Within SevenNet-0 (machine-learned potential), LiSrCuF6 (P312) is found to have a Hill-averaged shear modulus GH of 20.14 GPa, a Young's modulus (Voigt–Reuss–Hill average) of 53.73 GPa, a single-crystal elastic constant C11 of 74.85 GPa, a single-crystal elastic constant C12 of 38.86 GPa, a single-crystal elastic constant C13 of 43.49 GPa and a single-crystal elastic constant C33 of 86.52 GPa.

Within Stillinger-Weber (force field), Zn2CdTe3 (Cmc2_1) is found to have a Hill-averaged shear modulus GH of 20.18 GPa, a Young's modulus (Voigt–Reuss–Hill average) of 53.19 GPa, a Poisson's ratio from the Hill-averaged bulk and shear moduli of 0.318, a polycrystalline longitudinal elastic wave velocity vl of 3.626 km/s, a vt (polycrystal) of 1.874 km/s and an elastic Debye temperature θD of 200.7 K.

Y4Ir3Au (P4/mmm) was studied in PET-MAD-S 1.6 (machine-learned potential), where its Hill-averaged shear modulus GH equals 36.74 GPa, its Young's modulus (Voigt–Reuss–Hill average) equals 99.15 GPa, its single-crystal elastic constant C11 equals 139.9 GPa, its single-crystal elastic constant C12 equals 103.9 GPa, its single-crystal elastic constant C13 equals 85.62 GPa and its single-crystal elastic constant C33 equals 157.1 GPa.

Within PBEsol, Cu2In2STeSe2 (C2) is found to have a Hill-averaged shear modulus GH of 22.96 GPa, a Young's modulus (Voigt–Reuss–Hill average) of 61.34 GPa, a highest Γ-point phonon frequency of the simulation cell of 293.5 1/cm, an alloy formation enthalpy from the C2 parent compounds Cu2In2SSe3 and Cu2In2STe3 of 4.153 meV per atom, a Poisson's ratio from the Hill-averaged bulk and shear moduli of 0.336 and a polycrystalline longitudinal elastic wave velocity vl of 4.027 km/s.

Ba2ScO3Cl (P4/nmm) was studied in MACE-MPA-0 (machine-learned potential), where its Hill-averaged shear modulus GH equals 34.38 GPa, its Young's modulus (Voigt–Reuss–Hill average) equals 87.21 GPa, its single-crystal elastic constant C11 equals 115.3 GPa, its single-crystal elastic constant C12 equals 57.62 GPa, its single-crystal elastic constant C13 equals 36.51 GPa and its single-crystal elastic constant C33 equals 85.66 GPa.

Sn5Se7 (C2/m) was studied in PET-OMat-S (machine-learned potential), where its Hill-averaged shear modulus GH equals 11.71 GPa, its Young's modulus (Voigt–Reuss–Hill average) equals 29.15 GPa and its Poisson's ratio from the Hill-averaged bulk and shear moduli equals 0.244.

TiSiC2 (P6_3mc) was studied in MACE-MPA-0 (machine-learned potential), where its Hill-averaged shear modulus GH equals 56.33 GPa, its Young's modulus (Voigt–Reuss–Hill average) equals 148.3 GPa, its single-crystal elastic constant C11 equals 293.3 GPa, its single-crystal elastic constant C12 equals 135.2 GPa, its single-crystal elastic constant C13 equals 114.4 GPa and its single-crystal elastic constant C33 equals 111.1 GPa.

Ti2Ni4CdGa (P4/mmm) was studied in PET-OMat-S (machine-learned potential), where its Hill-averaged shear modulus GH equals 36.60 GPa, its Young's modulus (Voigt–Reuss–Hill average) equals 101.1 GPa, its single-crystal elastic constant C11 equals 198.5 GPa, its single-crystal elastic constant C12 equals 106.4 GPa, its single-crystal elastic constant C13 equals 129.2 GPa and its single-crystal elastic constant C33 equals 156.4 GPa.

Within r²SCAN, Mn2SeTe (P3m1) (constrained to the Cd2SeTe lattice) is found to have a Hill-averaged shear modulus GH of 15.11 GPa, a Young's modulus (Voigt–Reuss–Hill average) of 38.96 GPa, a single-crystal elastic constant C11 of 51.66 GPa, a single-crystal elastic constant C12 of 21.61 GPa, a single-crystal elastic constant C13 of 18.35 GPa and a single-crystal elastic constant C33 of 57.26 GPa.

CsLaCdCl6 (P312) was studied in MACE-MPA-0 (machine-learned potential), where its Hill-averaged shear modulus GH equals 4.64 GPa, its Young's modulus (Voigt–Reuss–Hill average) equals 11.86 GPa, its single-crystal elastic constant C11 equals 20.98 GPa, its single-crystal elastic constant C12 equals 9.68 GPa, its single-crystal elastic constant C13 equals 4.18 GPa and its single-crystal elastic constant C33 equals 10.07 GPa.

V2TaSi2 (P4/mbm) was studied in MACE-MPA-0 (machine-learned potential), where its Hill-averaged shear modulus GH equals 113.3 GPa, its Young's modulus (Voigt–Reuss–Hill average) equals 284.9 GPa, its single-crystal elastic constant C11 equals 375.5 GPa, its single-crystal elastic constant C12 equals 130.0 GPa, its single-crystal elastic constant C13 equals 128.3 GPa and its single-crystal elastic constant C33 equals 261.4 GPa.

TaCo2P2 (P-3m1) was studied in PET-OMat-S (machine-learned potential), where its Hill-averaged shear modulus GH equals 87.49 GPa, its Young's modulus (Voigt–Reuss–Hill average) equals 228.6 GPa, its single-crystal elastic constant C11 equals 294.2 GPa, its single-crystal elastic constant C12 equals 144.6 GPa, its single-crystal elastic constant C13 equals 142.9 GPa and its single-crystal elastic constant C33 equals 326.9 GPa.